Computed values

According to r²SCAN, cubic Co3IrN (Pm-3m) has a net moment of 1.3 μB/atom.
At the r²SCAN level, trigonal MgAs2O6 (P-31m) shows a net moment of 0.0 μB/atom.
At the r²SCAN level, orthorhombic CoCu2Ga6 (Immm) shows a net moment of 0.0 μB/atom.
According to r2SCAN+rVV10, monoclinic SrCdSb2 (C2/m) has a net moment of 0.0 μB/atom.
At the rVV10 level, trigonal SnSb (P-3m1) shows a net moment of 0.0 μB/atom.
According to HSE06, monoclinic Hg2SnSe4 (Pc) has a net moment of 0.0 μB/atom.
According to PBE+U, triclinic Mn3O5 (P-1) has a net moment of 1.4 μB/atom.
At the r²SCAN level, hexagonal Hf9Ni4Ge (P63/mmc) shows a net moment of 0.0 μB/atom.
At the r²SCAN level, trigonal HfIrGe (P31m) shows a net moment of 0.0 μB/atom.
At the GGA-PBE level, β1-NiZn shows a net moment of 0.0 μB/atom.
According to r2SCAN+rVV10, hexagonal Ba2Ge (P-62m) has a net moment of 0.0 μB/atom.
According to r2SCAN+U, monoclinic Ag2MnV2O8 (Cm) has a net moment of 0.0 μB/atom.